formula; space group; system; functional; remark; result
alpha-CdCrO4; -; -; r²SCAN; -; highest polar longitudinal optical phonon frequency 1017 cm-1
intermetallic Ni9ZnSn2; P4/mmm; -; GGA-PBEsol; -; "electronic DOS in a window of about ±0.4 eV centered on the Fermi energy 1.062 states/eV per atom; spin polarization ratio near the Fermi energy -20.09 %; maximum local spin moment 0.407 Bohr magnetons"
antifluorite Mg2C; -; Ni at the Mg position; r²SCAN with HSE06 band edges; further charges may be stable; "zero-phonon line for electron capture in charge state 0 0.71 eV; reorganisation energy λ for electron capture by a centre of charge 0 0.61 eV; mean energy of the phonons coupled to electron capture by a center of charge 0 42 meV; classical NMP barrier (e⁻ capture, initial charge state 0) 0.00 eV"
Hg4TeSO8; P2; sheet, 2 layers; rev-vdW-DF2; -; cleavage energy 0.71 J/m²